Computed values

[r²SCAN+rVV10] Rb5KBr6 in C2/m: n(Rb 4p) per atom summed over filled states = 6.0, barycentre of the filled part of the Rb 4p band referenced to the valence band edge E_v = -8.69 eV, n(K 3p) per atom summed over filled states = 6.0, barycentre of the filled part of the K 3p band referenced to the valence band edge E_v = -11.46 eV, n(Br 4p) per atom summed over filled states = 5.8, barycentre of the filled part of the Br 4p band referenced to the valence band edge E_v = -0.40 eV
[r²SCAN+U] Co₂As₂O₇ in Cm: n(Co 3d) per atom summed over filled states = 7.2, barycentre of the filled part of the Co 3d band referenced to the valence band edge E_v = -2.31 eV, n(As 4s) per atom summed over filled states = 0.5, barycentre of the filled part of the As 4s band referenced to the valence band edge E_v = -9.52 eV, n(As 4p) per atom summed over filled states = 1.2, barycentre of the filled part of the As 4p band referenced to the valence band edge E_v = -5.75 eV
[DFT (r2SCAN)] Mg₂Al in Cmcm: n(Al 3p) per atom summed over filled states = 2.9, band center ε_3p − E_F of occupied Al states = -3.18 eV
[DFT (r2SCAN)] Zr₅CuGe₃ in P6₃/mcm: n(Ge 4p) per atom summed over filled states = 3.1, band center ε_4p − E_F of occupied Ge states = -2.68 eV
[DFT (r2SCAN)] TiAuGa in P6₃/mmc: n(Ti 3d) per atom summed over filled states = 2.9, band center ε_3d − E_F of occupied Ti states = -1.88 eV, n(Au 5d) per atom summed over filled states = 9.5, band center ε_5d − E_F of occupied Au states = -5.79 eV, n(Ga 4s) per atom summed over filled states = 1.3, band center ε_4s − E_F of occupied Ga states = -7.39 eV
[r²SCAN+U+rVV10] Mn₃PtO₈ in R-3m: n(Mn 3d) per atom summed over filled states = 4.8, barycentre of the filled part of the Mn 3d band referenced to the valence band edge E_v = -4.40 eV, n(Pt 5d) per atom summed over filled states = 7.6, barycentre of the filled part of the Pt 5d band referenced to the valence band edge E_v = -3.70 eV, n(O 2p) per atom summed over filled states = 4.8, barycentre of the filled part of the O 2p band referenced to the valence band edge E_v = -3.59 eV